Computed values

| Formula | Symmetry | Functional | Result |
|---|---|---|---|
| Li3Ir | Pnma | r²SCAN | elastic shear modulus 21 GPa; tensile modulus 55 GPa |
| Y4Mg3Mn2 | P2/m | r²SCAN | elastic shear modulus 25.3 GPa; tensile modulus 63.5 GPa; negative ratio of transverse to axial strain 0.26; D_calc 3.86 g/cc; bulk modulus B 43.1 GPa; universal anisotropy index (5G_V/G_R + K_V/K_R − 6) 0.40 |
| As4Te3 | R-3m | r2SCAN+rVV10 | elastic shear modulus 22.5 GPa; tensile modulus 56.9 GPa; D_calc 6.22 g/cc; bulk modulus B 34.8 GPa; universal anisotropy index (5G_V/G_R + K_V/K_R − 6) 2.2 |
| La2RuN3 | Immm | r²SCAN | elastic shear modulus 84 GPa; tensile modulus 215 GPa |
| Ba3Mg2In | Cmmm | r²SCAN | elastic shear modulus 11.0 GPa; tensile modulus 27.6 GPa; negative ratio of transverse to axial strain 0.26; D_calc 3.92 g/cc; bulk modulus B 18.9 GPa; universal anisotropy index (5G_V/G_R + K_V/K_R − 6) 3.2 |
| Ni2IrZn | Pmm2 | r²SCAN | elastic shear modulus 80.0 GPa; tensile modulus 215 GPa; negative ratio of transverse to axial strain 0.34; D_calc 12.9 g/cc; bulk modulus B 230 GPa |
| BaThN2 | P63/mmc | r2SCAN+rVV10 | elastic shear modulus 52 GPa; tensile modulus 135 GPa |
| Sc3AlN2 | P63/mmc | r2SCAN+rVV10 | elastic shear modulus 102 GPa; tensile modulus 245 GPa |
| Ni7Rh2O10 | P-1 | r2SCAN+U | elastic shear modulus 90 GPa; tensile modulus 233 GPa |
| FePt5Ag2 | I4/mmm | r²SCAN | elastic shear modulus 67.6 GPa; tensile modulus 182 GPa; negative ratio of transverse to axial strain 0.35; D_calc 16.8 g/cc; bulk modulus B 198 GPa; universal anisotropy index (5G_V/G_R + K_V/K_R − 6) 0.45 |
| Zr4AsTe5 | C2/m | r2SCAN+rVV10 | elastic shear modulus 38.5 GPa; tensile modulus 94.3 GPa; negative ratio of transverse to axial strain 0.23; D_calc 6.57 g/cc; bulk modulus B 57.3 GPa; universal anisotropy index (5G_V/G_R + K_V/K_R − 6) 0.46 |
| Cu2InAlSe2S2 | C2 | r²SCAN | elastic shear modulus 29 GPa; tensile modulus 77 GPa |